Computed values

With r2SCAN+U, we obtain for LiTl2MoF6 [Fm-3m] a Pugh's ductility index (B/G) of 2.87, a longitudinal wave speed c_L of 3.28 km s⁻¹, a speed of sound (transverse waves) of 1.60 km s⁻¹, a v_m of 1.79 km s⁻¹, a characteristic Debye temperature Θ of 219 K and a minimum lattice thermal conductivity κ_min of 0.60 W/mK.